* monoclinic SrBeF4 (strontium fluoroberyllate) (P21/c): HSE06 calculated electronic band gap 10.08 eV
* tetragonal TlCuO (I-4m2), temperature: 600, bands: hse06, carriers: holes, doping: 19: phonons at Γ and the response to a field (r²SCAN+U) static permittivity entered in the AMSET transport calculation 13.5, effective polar phonon energy 22 meV
* Rb2PdSSe (Imm2): GGA-PBEsol calculated electronic band gap 0.94 eV
* rhombohedral CaHgO2 (R-3m), under uniaxial strain of +4.5% in the [11-20] direction, other dimensions fixed: r²SCAN strain-induced change in total energy 9.398 meV per atom, applied uniaxial stress (σ > 0 for tension) 3.984 GPa
* tetragonal MgZnTe2 (I-42d), v_Zn: r²SCAN+rVV10 with HSE06 band edges (remark: further charges may be stable) unpaired electron count at charge -1 1, unpaired electron count at charge -2 0.00
* rhombohedral La2FeAlO6 (R-3): r²SCAN+U and HSE06 electronic contribution to the dielectric constant 4.62, ε_ionic 26.6, refractive index 2.15, refractive index anisotropy (Δn) 0.041, sub-gap reflectivity R 0.133, electronic polarizability 15.1 Å³ per formula unit
* HfTiW6 (Cmmm): LDA calculated electronic band gap 0.00 eV
* La3FeSn (P4mm): r²SCAN calculated electronic band gap 0.00 eV